DFT results

Q: What does r2SCAN give for SiGe3O8 (P-4)?
A: The conventional cell volume (12 atoms) is 188.1 Å³ and the volume per atom is 15.68 Å³.

Q: What does PBE+U give for DyGdNi2 (Pm)?
A: The unit cell volume is 242.8 Å³ and the number of atoms in the cell is 12.

Q: What does PET-OMat-S (machine-learned potential) give for monoclinic Ba2InSi3 (barium indium silicide) (#8)?
A: The unit cell volume (12 atoms) is 347.2 Å³.

Task: estimate the r²SCAN+rVV10 result for Sc2TiN3 (P-3m1).
Answer: unit cell volume 63.42 Å³, number of atoms in the cell 6 and volume per atom 10.57 Å³

Task: estimate the r²SCAN-L result for tetragonal HfIr intermetallic (#123).
Answer: conventional cell volume 34.82 Å³ and number of atoms in the cell 2

Task: estimate the r2SCAN result for tetragonal Tb5Fe12As7 (terbium iron arsenide) (#123).
Answer: unit cell volume (Z = 1) 427.4 Å³ and volume per atom 17.81 Å³

Q: What does r2SCAN give for fluorite-type PtGa2 (Fm-3m)?
A: The volume of the conventional unit cell is 209.0 Å³, the number of atoms in the cell is 12 and the volume per atom is 17.42 Å³.

Q: What does r2SCAN give for monoclinic Ga2Ge2O7 (#10)?
A: The unit cell volume is 445.3 Å³ and the number of atoms in the cell is 44.

Q: What does rVV10 give for C14H4F6N4 (P-1)?
A: The unit cell volume is 299.7 Å³ and the number of atoms in the cell is 28.

Task: estimate the r²SCAN+rVV10 result for AgIn3Se5 (C2221).
Answer: unit-cell volume 1014 Å³, number of formula units Z 4 and volume per atom 28.16 Å³

Task: estimate the r²SCAN+rVV10 result for orthorhombic Sc9Ni2Pd intermetallic (#71).
Answer: unit-cell volume (Z = 2) 484.2 Å³

Task: estimate the r2SCAN result for rhombohedral ordered BaHf0.5Ti0.5S3 (#166).
Answer: volume of the unit cell (hexagonal axes, 60 atoms) 1448 Å³

Task: estimate the r2SCAN result for orthorhombic In4GeSb2S (#42).
Answer: unit cell volume 1008 Å³ and number of atoms in the cell 32

Q: What does r2SCAN give for CuMnIO6 (P42nm)?
A: The unit cell volume (Z = 2) is 193.5 Å³.

Q: What does r2SCAN give for Li4Si3(BF4)4F12 (I-43m)?
A: The unit cell volume (Z = 2) is 1073 Å³.

Q: What does PBEsol give for tetragonal BaAl4 intermetallic (#139)?
A: The volume of the conventional unit cell is 230.2 Å³ and the number of formula units Z is 2.

Task: estimate the HSE06 result for Hf2La2O7 pyrochlore.
Answer: unit-cell volume (Z = 8) 1247 Å³

Q: What does N12 give for In2Al5Sb4As3 (R3m)?
A: The unit cell volume (hexagonal axes, 42 atoms) is 1155 Å³ and the volume per atom is 27.49 Å³.

Q: What does r2SCAN give for tetragonal InSbTe2 (#123)?
A: The unit-cell volume is 123.6 Å³ and the number of atoms in the cell is 4.

Task: estimate the PBEsol result for monoclinic BaMoO4 (barium molybdenum oxide) (#11).
Answer: conventional cell volume 202.8 Å³, number of formula units Z 2 and volume per atom 16.90 Å³

Q: What does PBEsol give for PbCd4Te5 (Imm2)?
A: The unit cell volume (Z = 2) is 730.2 Å³.

Task: estimate the PBEsol result for triclinic CaBa2B2Se2S4 (#2).
Answer: unit cell volume (Z = 1) 267.8 Å³

Q: What does r²SCAN+SOC give for monoclinic ordered Cd0.25Hg0.75Se0.5S0.25Te0.25 (#8)?
A: The volume of the conventional unit cell is 474.4 Å³ and the number of atoms in the cell is 16.

Task: estimate the r²SCAN+rVV10 result for tetragonal Li2HgCl4 (lithium mercury chloride) (#82).
Answer: conventional cell volume (Z = 2) 332.9 Å³